DFT results

* Rh₂ZnAuBi₈ [I4/mmm, no. 139]: PET-OMat-S (machine-learned potential) volume of the unit cell 657.9 Å³, number of atoms in the cell 24
* rock-salt TiN: WC volume of the unit cell (8 atoms) 74.93 Å³, volume per atom 9.366 Å³
* CPN3 [Pnma]: r2SCAN+rVV10 volume of the unit cell (Z = 4) 274.6 Å³
* Rh₄PdPt₅ [P4/mmm, no. 123]: r²SCAN volume of the unit cell 146.9 Å³, number of formula units Z 1
* HfOs [Pm-3m]: GGA-PBE volume of the unit cell (Z = 1) 34.39 Å³
* YGa₂ [P6/mmm, no. 191]: MACE-MPA-0 (machine-learned potential) volume of the unit cell 63.47 Å³, number of atoms in the cell 3
* Ag2GaBO4 [I-4]: HSE volume of the unit cell (Z = 2) 180.9 Å³
* Hf₃ZrO₈ [I4̄2m, no. 121]: SevenNet-l3i5 (machine-learned potential) volume of the unit cell 273.3 Å³, number of formula units Z 2, volume per atom 11.39 Å³
* LiScRhSb [F-43m]: PET-OMAD-S (machine-learned potential) volume of the unit cell (Z = 4) 257.2 Å³, volume per atom 16.07 Å³
* Ti₃VC₂Sb₂ [P3m1, no. 156]: GGA-PBEsol volume of the unit cell (Z = 1) 113.4 Å³
* Sr2PbTiO6 [P21/c]: r²SCAN volume of the unit cell 265.2 Å³, number of formula units Z 2
* La₄PtAl₁₂ [Im3̄m, no. 229]: r²SCAN volume of the unit cell (Z = 2) 708.9 Å³